DFT results

With DFT (r2SCAN), we obtain for a Ni3Ge/β-Ga2O3 (010) stack an interfacial energy γ of 2.15 J/m². With HSE06+BSE, we obtain for PF5 in P63/mmc a binding energy of the first direct exciton of 3.842 eV, a lowest bright exciton energy of 7.092 eV and a n(589 nm) with excitonic effects of 1.381. Calculations on LaMn2Si2N in Cmmm, #65 with DFT (PBEsol) yield a lattice parameter a of 5.583 angstrom, a b lattice parameter of 5.590 angstrom, a lattice constant c of 5.326 angstrom, a density of 6.373 g/cm^3 and an average nearest-neighbor distance ⟨dNN⟩ of 2.240 angstrom. With hybrid DFT (HSE06), we obtain for Pd4Ni in I4/mmm, #139 (+1% uniaxial strain along [110]) a computed electronic band gap of 0.00 eV. With DFT (r2SCAN), we obtain for Zn3Ga6Ge2SiAs3P9 in Cm, #8 (carriers: holes, level: amset, length: 16, thickness: 5, oxide: 1, gates: 2, supply: 0.7, off: -8) a pMOS SS of 69 mV per decade, a p-MOSFET drain-induced barrier lowering of 47 mV/V, a μp along the channel of 480 cm2/V·s and a channel hole scattering rate Γ_POP due to polar optical phonons of 8.7 per ps. With r2SCAN+rVV10, we obtain for NaRuBr6 in P42/m, #84 a Néel transition temperature of 34 K, a T_ord (mean field) of 88 K, a Curie–Weiss θ of -71 K, a width of the magnon spectrum of 18 meV and a maximum magnon propagation speed of 12 km s⁻¹. Calculations on Pd8AlSb2 in Immm, #71 with DFT (r2SCAN) yield a resistivity–mean free path product along the worst axis of 22.6 ×10⁻¹⁶ Ω m². Calculations on the (1 0 0) Sc3MgN surface in Pm-3m, #221 with DFT (r2SCAN) yield an E_surf of 1.27 J/m². Calculations on Sc2ZrPtO in P4/mmm, #123 with DFT (r2SCAN) yield a minimum Sc–O interatomic distance of 2.14 angstrom, a minimum Zr–O interatomic distance of 2.21 angstrom and a minimum Zr–Pt interatomic distance of 3.03 angstrom. With DFT (r2SCAN), we obtain for CsLi6IrO6 in R-3m, #166 a Cs 5p electron count per atom (filled states) of 5.8, a band center ε_5p − E_VBM of occupied Cs states of -8.68 eV, an Ir 5d electron count per atom (filled states) of 6.4, a band center ε_5d − E_VBM of occupied Ir states of -4.34 eV, an O 2p electron count per atom (filled states) of 5.2 and a band center ε_2p − E_VBM of occupied O states of -3.25 eV. With MACE-MPA-0 (machine-learned potential), we obtain for PdAu2In in P3m1, #156 (-0.75% uniaxial strain along [11-20]) a cell volume per atom of 18.7 Å³ per atom. With HSE06 + SOC, we obtain for p-type carriers in HgSnS in P3m1, #156 a Seebeck coefficient (1e+18 cm⁻³ doping, 600 K) of 515 uV/K, a Seebeck coefficient (1e+19 cm⁻³ doping, 600 K) of 395 uV/K, a Seebeck coefficient (1e+20 cm⁻³ doping, 600 K) of 201 uV/K and a Seebeck coefficient (1e+21 cm⁻³ doping, 600 K) of 56 uV/K. With DFT (r2SCAN), we obtain for a chemically disordered alloy of Co21GaCrB6 in Fm-3m, #225 an enthalpy of mixing of -2.1 meV per atom, an interaction parameter of mixing Ω_mix of -0.120 eV per shared site, a net spin magnetization of 0.86 μB per atom, a density of 8.43 g/cm^3 and a relative volume deviation from Vegard's law of -0.1 %. Calculations on B2 CaCd with DFT (r2SCAN) yield a density of states at the Fermi energy of 0.59 per eV per atom. Calculations on Cu3AsO4 in P-43m, #215 with hybrid DFT (HSE06) yield an electronic dielectric constant of 4.80, a refractive index (RI) of 2.19, an optical anisotropy Δn of 0.000, a sub-gap reflectivity R of 0.139 and an electronic part of the polarisability (αel) of 12.8 Å³ per formula unit. With DFT (r2SCAN), we obtain for FeGeOS in P212121, #19 an electric field gradient Vzz at Fe of 12.4 ×10²¹ V/m², a Fe-site field-gradient asymmetry parameter of 0.33, an electric field gradient Vzz at Ge of -17.4 ×10²¹ V/m², a Ge-site field-gradient asymmetry parameter of 0.16, a magnitude of the Ge quadrupole coupling constant of 82.5 MHz and a highest zero-field quadrupole resonance frequency of the Ge nuclei of 13.7 MHz.